NbTiSb [P4/nmm] by HSE06 hybrid DFT => unit cell volume (6 atoms) 112.0 Å³
Si3GeSn2 [Imm2] by DFT (PBEsol) => cell volume V 298.6 Å³, number of atoms in the cell 12, volume per atom 24.88 Å³
PbNd₂O₂ [I4/mmm] by r2SCAN meta-GGA => volume of the conventional unit cell 230.0 Å³, number of atoms in the cell 10, volume per atom 23.00 Å³
CoPdPt₄ [P4/mmm] by r2SCAN meta-GGA => unit-cell volume (6 atoms) 87.48 Å³, volume per atom 14.58 Å³
Cs₂AuI₇ [I4/mmm] by r2SCAN+rVV10 => unit cell volume (20 atoms) 917.2 Å³
GaSc₂N₃ [Imm2] by PET-OMat-S (machine-learned potential) => unit-cell volume (12 atoms) 163.9 Å³, volume per atom 13.66 Å³
NiAl5 [C2/m] by MACE-MPA-0 (machine-learned potential) => conventional cell volume 178.2 Å³, number of atoms in the cell 12, volume per atom 14.85 Å³
Ba₂MgAs₂ [Ibam] by r2SCAN+rVV10 => conventional cell volume 633.6 Å³, number of atoms in the cell 20
Pb3Si [Pmma] by HSE06 hybrid DFT => volume of the unit cell (Z = 2) 283.5 Å³
RbTl₄AgO₂S [P4/mmm] by MS0 => unit cell volume 260.5 Å³, number of atoms in the cell 9
hafnium titanate [P2₁2₁2] by DFT-LDA => volume of the conventional unit cell 129.9 Å³, number of atoms in the cell 12, volume per atom 10.83 Å³
Rb₄LiCe₃Te₈ [R3̄m] by r2SCAN+rVV10 => cell volume (hexagonal axes, 48 atoms) 1821 Å³
Cu₂AsBr [P3m1] by DFT (PBEsol) => cell volume V 78.68 Å³, number of formula units Z 1, volume per atom 19.67 Å³
La₂Cu₂O₅ [Pbam] by DFT (PBEsol) => conventional cell volume 216.7 Å³, number of formula units Z 2
LaPtCu4 [F-43m] by vdW-DF3-opt1 => unit cell volume 360.8 Å³, number of atoms in the cell 24
tungsten triselenide [Pm3̄m] by DFT-LDA => cell volume V (4 atoms) 115.0 Å³, volume per atom 28.76 Å³
HfZr₂Ru₅B₂ [P4/mbm] by r2SCAN meta-GGA => cell volume V 280.8 Å³, number of formula units Z 2
baddeleyite-type NbNO [P2₁/c] by PET-OMat-S+D3(BJ) (machine-learned potential) => conventional cell volume 131.0 Å³, number of formula units Z 4
V₅Al₃ [I4̄m2] by DFT (PBEsol) => volume of the conventional unit cell 218.6 Å³, number of atoms in the cell 16
Mg₂ZnO₃ [C2/m] by rigid-ion Morse (force field) => volume of the unit cell (Z = 4) 224.8 Å³
VIr [Pm3̄m] by WC => conventional cell volume (Z = 1) 27.63 Å³
TaPt₃ [Fm3̄m] by PBEsol+SOC => unit cell volume 250.7 Å³, number of atoms in the cell 16, volume per atom 15.67 Å³
Cr₄NbW₂O₁₄ [P4₂nm] by r2SCAN+U => cell volume V 446.5 Å³, number of formula units Z 2
Ba2STe [R-3m] by PET-OMAD-S+D3(BJ) (machine-learned potential) => volume of the unit cell (hexagonal axes) 420.5 Å³, number of formula units Z 3
skutterudite rhodium triantimonide by vdW-DF2 => conventional cell volume 915.5 Å³, number of formula units Z 8
Cs₂RhCl₂Br₄ [I4/mmm] by r2SCAN meta-GGA => volume of the conventional unit cell (18 atoms) 587.0 Å³, volume per atom 32.61 Å³
Li2LaAl [Fm-3m] by MACE-MPA-0 (machine-learned potential) => unit cell volume (16 atoms) 336.4 Å³
CaBiO₂I [Cmcm] by r2SCAN+rVV10 => cell volume V (Z = 4) 424.0 Å³
Cu₂CdSiTe₂S₂ [Fmm2] by HSE06 hybrid DFT => unit cell volume 756.6 Å³, number of formula units Z 4
Sc4CTe2Se [P2/m] by r2SCAN meta-GGA => conventional cell volume (Z = 1) 165.8 Å³
germanium diselenide [Fdd2] by HSE06+D3 => unit cell volume (Z = 24) 2007 Å³, volume per atom 27.88 Å³
ZrFeRu4Ge2 [I41/amd] by r2SCAN+rVV10 => conventional cell volume 450.9 Å³, number of formula units Z 4